Computed values

We ran r2SCAN+SOC on Sr₂PtIrO₆ (C2/m, no. 12) and found that its magnetic anisotropy constant is 2.88 MJ/m³ and its magnetic anisotropy energy is 2.4 meV per magnetic atom.

When CrNi₆Ag (P4/mmm, no. 123) is calculated with r2SCAN+SOC, the magnetic anisotropy constant is 0.18 MJ/m³, the magnetic anisotropy field is 1.5 T, the magnetic hardness parameter is 1.61, the bound on the energy product is 18 kJ/m³ and the spin magnetisation is 0.30 T.

When Li₂AgVCl₆ (R3, no. 146) is calculated with r2SCAN+SOC, the magnetic anisotropy constant is -0.087 MJ/m³, the magnetic anisotropy energy is -0.11 meV per magnetic atom and the spin magnetisation is 0.11 T.

When SrCaVF₆ (P-31c, no. 163) is calculated with r2SCAN+SOC, the magnetic anisotropy constant is 0.016 MJ/m³ and the spin magnetisation is 0.25 T.

When Ni₄Ir₂Pt₃ (C2/m, no. 12) is calculated with r2SCAN+SOC, the magnetic anisotropy constant is 10.3 MJ/m³, the magnetic anisotropy energy is 1.3 meV per magnetic atom, the magnetic anisotropy field is 46 T, the magnetic hardness parameter is 6.35, the bound on the energy product is 64 kJ/m³ and the spin magnetisation is 0.57 T.

When Ni₂RhPt₃ (Cmmm, no. 65) is calculated with r2SCAN+SOC, the magnetic anisotropy constant is 4.66 MJ/m³, the magnetic anisotropy energy is 0.80 meV per magnetic atom, the magnetic hardness parameter is 4.15, the bound on the energy product is 68 kJ/m³ and the spin magnetisation is 0.58 T.

We ran r2SCAN+SOC on Mn₂Te₂Se (R-3m, no. 166) and found that its magnetic anisotropy constant is -5.23 MJ/m³, its magnetic anisotropy energy is -2.0 meV per magnetic atom and its spin magnetisation is 0.77 T.

When Ca2Mn3CuGe4 (P-4m2) is calculated with r2SCAN+SOC, the magnetic anisotropy constant is 0.17 MJ/m³, the magnetic anisotropy energy is 0.066 meV per magnetic atom, the magnetic anisotropy field is 1.7 T, the magnetic hardness parameter is 1.85, the bound on the energy product is 12 kJ/m³ and the spin magnetisation is 0.25 T.